First-principles data

r2SCAN predicts that AgAlGeO4 [R3c] has a unit-cell volume (hexagonal axes) of 2429 Å³ and a number of atoms in the cell of 126.

r2SCAN gives BaRuGa6 [P4/mmm] a unit-cell volume (Z = 1) of 160.3 Å³.